At the PET-OMat-S (machine-learned potential) level, Cs<sub>2</sub>SeBr<sub>6</sub> (space group Fm-3m) shows a conventional cell volume (Z = 4) of 1392 Å³ and a volume per atom of 38.66 Å³.
According to LDA, MoPt2-type VPt<sub>2</sub> has a conventional cell volume (Z = 2) of 83.34 Å³ and a volume per atom of 13.89 Å³.
According to GFN1-xTB (tight binding), InAlP<sub>2</sub> (space group P3m1) has a conventional cell volume of 95.26 Å³, a number of formula units Z of 1 and a volume per atom of 23.82 Å³.
At the r²SCAN level, Ca<sub>2</sub>YBiO<sub>6</sub> (space group R3) shows a conventional cell volume (hexagonal axes, 30 atoms) of 427.8 Å³.
At the r²SCAN level, La4Zn2In (space group R-3m) shows a conventional cell volume (hexagonal axes) of 626.7 Å³, a number of formula units Z of 3 and a volume per atom of 29.84 Å³.
At the MACE-MPA-0 (machine-learned potential) level, zircon LuVO<sub>4</sub> shows a conventional cell volume of 317.5 Å³ and a number of atoms in the cell of 24.
At the r²SCAN level, Hf<sub>3</sub>Co<sub>4</sub>Cu<sub>2</sub>Al<sub>3</sub> (space group P3m1) shows a conventional cell volume (Z = 1) of 169.3 Å³ and a volume per atom of 14.11 Å³.
According to LDA, GaBP<sub>2</sub> (space group P-4m2) has a conventional cell volume (4 atoms) of 61.48 Å³.
According to r²SCAN+rVV10, Na<sub>4</sub>ZnBr<sub>6</sub> (space group Cc) has a conventional cell volume of 1326 Å³ and a number of atoms in the cell of 44.
According to MACE-MPA-0+D3(BJ) (machine-learned potential), Sc<sub>2</sub>BiAlO<sub>6</sub> (space group P-6m2) has a conventional cell volume (Z = 1) of 129.8 Å³.
According to r²SCAN, MoPt<sub>2</sub>Ge<sub>3</sub> (space group Pmc2<sub>1</sub>) has a conventional cell volume of 191.2 Å³ and a number of formula units Z of 2.
At the HSE06 level, KBeCl3 (space group R32) shows a conventional cell volume (hexagonal axes, 15 atoms) of 493.4 Å³.
At the PBEsol level, Nb<sub>2</sub>VN<sub>3</sub> (space group C2/m) shows a conventional cell volume (Z = 4) of 234.6 Å³ and a volume per atom of 9.775 Å³.
At the r²SCAN level, Cs<sub>26</sub>Al<sub>2</sub>P<sub>6</sub>Te<sub>7</sub> (space group P-3) shows a conventional cell volume (Z = 1) of 1953 Å³.
At the r²SCAN level, Y<sub>2</sub>Hf<sub>2</sub>O<sub>7</sub> (space group Ama2) shows a conventional cell volume of 565.8 Å³, a number of atoms in the cell of 44 and a volume per atom of 12.86 Å³.
According to r²SCAN, Sr<sub>4</sub>Al<sub>3</sub>Sn (space group Pmm2) has a conventional cell volume of 272.3 Å³, a number of formula units Z of 1 and a volume per atom of 34.04 Å³.